First-principles data

Ir5 Mg1 W4 (P4/mmm, #123), Mössbauer signal from 193Ir nuclei by DFT (r2SCAN) -> mean isomer shift against Ir metal 0.75 mm/s
Co1 Ir4 Ni1 (Cmc2₁, #36), Mössbauer signal from 193Ir nuclei by DFT (r2SCAN) -> mean isomer shift against Ir metal 0.46 mm/s
LaIr2P2 (P4/nmm), 193Ir Mössbauer spectrum by DFT (r2SCAN) -> mean isomer shift against Ir metal -0.24 mm/s